Within DFT-r2SCAN, LaTaAsO in P4/nmm, #129 is found to have an energy above hull of 52 meV/atom, a cohesive energy of 6.46 eV/atom, a states at Fermi level of 0.43 per eV per atom, an unenhanced Sommerfeld coefficient of 4.08 mJ/(mol K²), a density of 8.76 g/cm³ and a formation energy with spin-orbit coupling of -2.063 eV/atom.
intermetallic ScPtNiIn in I$\bar{4}$m2, #119 was studied in PBEsol+DMFT, where its electronic heat capacity coefficient γ equals 6.348 mJ/(mol K²).
Within DFT-r2SCAN, intermetallic Hf$_2$FePt in P4/mmm, #123 is found to have an energy above hull of 86 meV/atom, a cohesive energy of 6.40 eV/atom, a states at Fermi level of 0.58 per eV per atom, an unenhanced Sommerfeld coefficient of 5.48 mJ/(mol K²), a density of 14.8 g/cm³ and a formation energy with spin-orbit coupling of -0.633 eV/atom.
Sn(IO$_3$)$_4$ in P$\bar{1}$, #2 was studied in r²SCAN+rVV10, where its isochoric heat capacity (50 K) equals 80 J/(mol K), its isochoric heat capacity (100 K) equals 165 J/(mol K), its isochoric heat capacity (200 K) equals 269 J/(mol K), its isochoric heat capacity (298 K) equals 325 J/(mol K), its isochoric heat capacity (600 K) equals 391 J/(mol K) and its isochoric heat capacity (1000 K) equals 411 J/(mol K).
Within DFT-PBEsol, InGaN$_2$ (indium gallium nitride) in P$\bar{4}$m2, #115 is found to have a mean linear thermal expansion coefficient at 300 K of 4.108 10⁻⁶/K, a mean Grüneisen parameter at 300 K of 0.830, a heat capacity at constant pressure at 300 K of 75.48 J/(mol K) and an entropy at 298.15 K of 78.96 J/(mol K).
Within r²SCAN+rVV10, a-HZO (Zr:Hf = 79:21) (remark: a learned potential made the glass) is found to have a vibrational entropy at 300 K of 2.30 k_B per atom and a zero-point energy of 68.0 meV/atom.
Ba3Mg in P4/mmm was studied in DFT-r2SCAN, where its energy above hull equals 10 meV/atom, its cohesive energy equals 1.98 eV/atom, its states at Fermi level equals 0.96 per eV per atom, its unenhanced Sommerfeld coefficient equals 9.08 mJ/(mol K²) and its density equals 3.27 g/cm³.
Within DFT-PBEsol, Ca2MgSbAs in Cmc21 is found to have a lowest optical phonon at the zone centre (negative if imaginary) of 68.09 cm⁻¹, a mean linear thermal expansion coefficient at 300 K of 16.56 10⁻⁶/K, a mean Grüneisen parameter at 300 K of 1.385, a heat capacity at constant pressure at 300 K of 120.65 J/(mol K) and an entropy at 298.15 K of 178.75 J/(mol K).
LaIrSbO in P4/nmm, #129 was studied in DFT-r2SCAN, where its energy above hull equals 18 meV/atom, its cohesive energy equals 6.03 eV/atom, its states at Fermi level equals 0.31 per eV per atom, its unenhanced Sommerfeld coefficient equals 2.88 mJ/(mol K²), its density equals 9.68 g/cm³ and its formation energy with spin-orbit coupling equals -1.906 eV/atom.
intermetallic LaMgAuAl$_2$ in Imm2, #44 was studied in DFT-r2SCAN, where its energy above hull equals 26 meV/atom, its cohesive energy equals 3.86 eV/atom, its states at Fermi level equals 0.49 per eV per atom, its unenhanced Sommerfeld coefficient equals 5.75 mJ/(mol K²), its density equals 6.22 g/cm³ and its formation energy with spin-orbit coupling equals -0.629 eV/atom.
MoI3 in P63/mcm was studied in r²SCAN+U+rVV10, where its isochoric heat capacity (50 K) equals 53.2 J/(mol K), its isochoric heat capacity (100 K) equals 80.4 J/(mol K), its isochoric heat capacity (200 K) equals 94.0 J/(mol K), its isochoric heat capacity (298 K) equals 97.2 J/(mol K), its isochoric heat capacity (600 K) equals 99.2 J/(mol K) and its isochoric heat capacity (1000 K) equals 99.6 J/(mol K).
TiV2C2 in Immm (element: C) was studied in r²SCAN, harmonic, at constant volume, where its harmonic heat capacity at 298 K by r2SCAN equals 87.0 J/(mol K).
Within DFT-r2SCAN, Ni5AlAs2 in Immm is found to have an energy above hull of 67 meV/atom, a cohesive energy of 4.39 eV/atom, a states at Fermi level of 0.69 per eV per atom, an unenhanced Sommerfeld coefficient of 13.04 mJ/(mol K²) and a density of 7.76 g/cm³.
ZrCrCo in Amm2 was studied in DFT-r2SCAN, where its energy above hull equals 182 meV/atom, its cohesive energy equals 4.66 eV/atom, its states at Fermi level equals 0.84 per eV per atom, its unenhanced Sommerfeld coefficient equals 5.94 mJ/(mol K²) and its density equals 7.49 g/cm³.
La$_2$Rh$_{12}$Sb$_7$ (lanthanum rhodium antimonide) in P$\bar{3}$, #147 was studied in DFT-r2SCAN, where its energy above hull equals 0.0 meV/atom, its cohesive energy equals 4.98 eV/atom, its states at Fermi level equals 0.76 per eV per atom, its unenhanced Sommerfeld coefficient equals 37.8 mJ/(mol K²), its density equals 10.02 g/cm³ and its formation energy with spin-orbit coupling equals -0.638 eV/atom.
Within DFT-r2SCAN, BaAgPdF6 in P1 is found to have an isochoric heat capacity (50 K) of 63.9 J/(mol K), an isochoric heat capacity (100 K) of 121.5 J/(mol K), an isochoric heat capacity (200 K) of 179.1 J/(mol K), an isochoric heat capacity (298 K) of 199.8 J/(mol K), an isochoric heat capacity (600 K) of 217.8 J/(mol K) and an isochoric heat capacity (1000 K) of 222.3 J/(mol K).
Within DFT-r2SCAN, EuPdSb (europium palladium antimonide) in Pnma, #62 is found to have an energy above hull of 0.0 meV/atom, a cohesive energy of 4.01 eV/atom, a states at Fermi level of 0.82 per eV per atom, an unenhanced Sommerfeld coefficient of 5.79 mJ/(mol K²), a density of 8.85 g/cm³ and a formation energy with spin-orbit coupling of -1.071 eV/atom.
Experiment gives TiB2 (P6/mmm) a band gap of 0 eV (a metal, no gap) and a Sommerfeld coefficient of 1.08 mJ/(mol K²). AlB2-type TiB$_2$ was studied in PBEsol+DMFT at 600 K with a fixed double counting, paramagnetic, where its paramagnet's gap by DMFT equals 0.0 eV, its mass enhancement by DMFT equals 1.10, its electronic heat capacity coefficient γ by DMFT, per formula unit equals 1.1 mJ/(mol K²), its largest instantaneous local moment along one axis by DMFT equals 1.56 μB and its paramagnet's largest lasting local moment along one axis by DMFT equals 0.00 μB.
Within r²SCAN, quasi-harmonic to first order, at constant pressure, with the electrons' part, if any, Ge$_3$Si$_{13}$ in P1, #1 is found to have a heat capacity at constant pressure at 300 K by r2SCAN of 326 J/(mol K).
Within DFT-r2SCAN, MnCu4Zn in P4/mmm is found to have an energy above hull of 38 meV/atom, a cohesive energy of 3.42 eV/atom, a states at Fermi level of 0.28 per eV per atom, an unenhanced Sommerfeld coefficient of 3.96 mJ/(mol K²) and a density of 8.38 g/cm³.
BaSr2Te3 in P-3m1 was studied in r²SCAN+rVV10, where its vibrational entropy (50 K) equals 51.0 J/(mol K), its vibrational entropy (100 K) equals 127.2 J/(mol K), its vibrational entropy (200 K) equals 222.6 J/(mol K), its vibrational entropy (298 K) equals 280.2 J/(mol K), its vibrational entropy (600 K) equals 384.0 J/(mol K) and its vibrational entropy (1000 K) equals 460.2 J/(mol K).
Within DFT-r2SCAN, Y$_2$AgGe$_3$ (yttrium silver germanide) in Fmmm, #69 is found to have an energy above hull of 86 meV/atom, a cohesive energy of 4.41 eV/atom, a states at Fermi level of 0.25 per eV per atom, an unenhanced Sommerfeld coefficient of 3.60 mJ/(mol K²) and a density of 6.61 g/cm³.
Within DFT-r2SCAN, intermetallic ZrBi in Cmcm, #63 is found to have an energy above hull of 0.0 meV/atom, a cohesive energy of 4.46 eV/atom, a states at Fermi level of 0.62 per eV per atom, an unenhanced Sommerfeld coefficient of 2.94 mJ/(mol K²), a density of 9.82 g/cm³ and a formation energy with spin-orbit coupling of -0.447 eV/atom.
Within DFT-r2SCAN, intermetallic Pt$_5$Cu$_3$ in R$\bar{3}$m, #166 is found to have an energy above hull of 2 meV/atom, a cohesive energy of 5.17 eV/atom, a states at Fermi level of 0.51 per eV per atom, an unenhanced Sommerfeld coefficient of 9.60 mJ/(mol K²), a density of 17.2 g/cm³ and a formation energy with spin-orbit coupling of -0.152 eV/atom.